Computed values

At the SevenNet-0 (machine-learned potential) level, HfPdNi in I4mm shows a unit cell volume of 94.52 Å³, a number of formula units Z of 2 and a volume per atom of 15.75 Å³.

At the HSE06+D3 level, ilmenite-type TlSbO3 in R-3, #148 shows a cell volume V (hexagonal axes, Z = 6) of 512.1 Å³.

At the DFT (r2SCAN) level, Au3AgIn3Sb2 in C2221 shows a unit cell volume (Z = 4) of 864.9 Å³.

At the rev-vdW-DF2 level, Bi2TeS2 in P321, #150 shows a unit cell volume (70 atoms) of 2111 Å³ and a volume per atom of 30.16 Å³.

According to DFT (PBEsol), Pt2SeTe3 in Pm, #6 (remark: doubtful: it relaxed to a cell whose proportions differ from the given one's by over 8%) has a volume of the unit cell of 139.1 Å³ and a number of formula units Z of 1.

According to DFT (r2SCAN), InAlSc4Si4 in P4/m, #83 has a cell volume V of 180.2 Å³ and a number of formula units Z of 1.

At the DFT (r2SCAN) level, Ba3(AsO4)2 (barium orthoarsenate) in R-3m, #166 shows a cell volume (hexagonal axes, Z = 3) of 616.6 Å³.

At the DFT-LDA level, Sc2GeO4 in R-3m, #166 shows a unit cell volume (hexagonal axes) of 288.1 Å³ and a number of atoms in the cell of 21.

According to MACE-MPA-0 (machine-learned potential), NiPdPtFe5 in Immm, #71 has a cell volume V (32 atoms) of 413.7 Å³ and a volume per atom of 12.93 Å³.

According to revPBE, Al3GaSb4 in P-43m has a volume of the unit cell of 245.2 Å³ and a number of atoms in the cell of 8.

At the DFT (r2SCAN) level, CuCaC2 in Amm2, #38 shows a conventional cell volume (Z = 2) of 104.6 Å³.

At the DFT (PBEsol) level, Na3TaS4 (sodium tetrathiotantalate) in I-42m, #121 shows a conventional cell volume (Z = 2) of 446.2 Å³ and a volume per atom of 27.89 Å³.

At the DFT (r2SCAN) level, AlGa2Rh4Y in R-3m, #166 shows a volume of the conventional unit cell (hexagonal axes) of 360.7 Å³ and a number of formula units Z of 3.

At the DFT (PBE) level, In3GaN4 in P3m1 shows a unit cell volume of 119.4 Å³ and a number of atoms in the cell of 8.

At the MACE-MPA-0 (machine-learned potential) level, MgGeNAs in P3m1, #156 shows a volume of the conventional unit cell (Z = 1) of 72.82 Å³.

According to DFT (r2SCAN), DyLi2IO6 in R-3, #148 has a unit cell volume (hexagonal axes, 30 atoms) of 346.2 Å³ and a volume per atom of 11.54 Å³.

At the MS2 level, chalcopyrite magnesium silicon arsenide shows a cell volume V of 375.0 Å³ and a number of formula units Z of 4.

At the DFT (PBE) level, ZrCdN2 in R-3m, #166 shows a unit cell volume (hexagonal axes) of 157.8 Å³ and a number of formula units Z of 3.

According to PET-OMat-S (machine-learned potential), Ca2SiTeSe3 in Amm2, #38 has a conventional cell volume of 403.9 Å³ and a number of formula units Z of 2.

According to DFT (PBEsol), Nb2Ta2HfN5 in I4/mmm, #139 has a cell volume (20 atoms) of 214.1 Å³.

According to PET-OMAD-S (machine-learned potential), CuAu3Ag2In4Sn2 in Fmm2 has a cell volume (Z = 4) of 1047 Å³.

At the DFT (r2SCAN) level, GaGdCs2O4 in I-4, #82 shows a volume of the conventional unit cell (16 atoms) of 336.6 Å³.

According to r2SCAN+U, CuV2O10P2 in P21/c, #14 has a cell volume of 341.7 Å³ and a number of atoms in the cell of 30.

At the SOGGA level, MoNbVP3 in R3, #146 shows a unit cell volume (hexagonal axes) of 253.6 Å³ and a number of formula units Z of 3.